Calculated properties

With GAM, we obtain for LiScTe2 (space group #164) a min. optical phonon freq. at Γ (imag. as negative) of 82.25 cm-1. With DFT (r2SCAN), we obtain for Nb4Ni4SiGe3 (space group #107) (+1.5% uniaxial strain along [110]) a min. optical phonon freq. at Γ (imag. as negative) of 105.6 cm-1. With hybrid DFT (HSE06), we obtain for Ta3Pd (space group #65) a min. optical phonon freq. at Γ (imag. as negative) of 54.07 cm-1. With DFT (PBEsol), we obtain for VGeSb (space group #107) a min. optical phonon freq. at Γ (imag. as negative) of 146.5 cm-1. Calculations on Nb3MoRu2 (space group #123) with PET-OMat-S (machine-learned potential) yield a min. optical phonon freq. at Γ (imag. as negative) of 86.04 cm-1. Calculations on Ge6SiC (space group #160) (+1% uniaxial strain along [0001], other dimensions held) with DFT (PBEsol) yield a min. optical phonon freq. at Γ (imag. as negative) of 54.58 cm-1. With hybrid DFT (HSE06), we obtain for AlB3P2Sb2 (space group #35) a min. optical phonon freq. at Γ (imag. as negative) of 111.6 cm-1. With DFT (r2SCAN), we obtain for Cs2AcLaS3O (space group Pm) a min. optical phonon freq. at Γ (imag. as negative) of 37.32 cm-1, an ε∞ (isotropic average) of 4.106 and an orientationally averaged refractive index in the long-wavelength limit of 2.026. Calculations on Ba4MgAl (space group P4/mmm) with hybrid DFT (HSE06) yield a min. optical phonon freq. at Γ (imag. as negative) of 26.66 cm-1. With SevenNet-0 (machine-learned potential), we obtain for Ta2VC (space group #194) a min. optical phonon freq. at Γ (imag. as negative) of 28.97 cm-1. Calculations on Cd4HgS4Se (space group #160) with DFT (r2SCAN) yield a min. optical phonon freq. at Γ (imag. as negative) of 21.01 cm-1. With PET-OMat-S (machine-learned potential), we obtain for CaScCo2Pb2 (space group #164) a min. optical phonon freq. at Γ (imag. as negative) of 72.32 cm-1.